DFT results

At the Boltzmann equation in r2SCAN level, Ge2 Nd2 O7 (space group Fd-3m) (temperature: 300) shows a Tr(κ_L)/3 at 300 K from DFT (r2SCAN) and the Boltzmann transport equation of 5.85 W/mK, a smallest principal value of the lattice thermal conductivity tensor at 300 K calculated with the r²SCAN functional of 5.90 W/mK, an anisotropy factor κ_lat(max)/κ_lat(min) at T = 300 K from the BTE with the r2SCAN meta-GGA of 1.00, a mean phonon Γ/ω at 300 K (r2SCAN BTE) of 2.65 % and a proportion of κ_L due to wave-like phonon tunnelling at 300 K (Boltzmann equation, r2SCAN) of 10.32 %.